First-principles data

According to DFT-HSE06, Li on Hg's site in AgHg2BS4 (space group Pmn21) has a transition level (+/-) above E_v of 0.42 eV and a transition level (+/-) below E_c of 1.22 eV.